{"formula": "In5AlAs4Sb2", "sg": "Pmm2, no. 25", "case": "sheared by +5.4% between the [010] and [100] axes", "xc": "r²SCAN+D3(BJ)", "remark": "doubtful: the gap is so narrow that the bands may be crossed or inverted", "theoretical band gap [eV]": 0.06}
{"formula": "Hf2ZnAs", "sg": "P21/m, no. 11", "xc": "r²SCAN", "theoretical band gap [eV]": 0.00}
{"formula": "Zn3SiP2Se2", "sg": "P-4m2, no. 115", "xc": "r²SCAN+rVV10", "theoretical band gap [eV]": 0.89}
{"formula": "NaCuReCl6", "sg": "P21", "xc": "HSE06", "theoretical band gap [eV]": 2.49}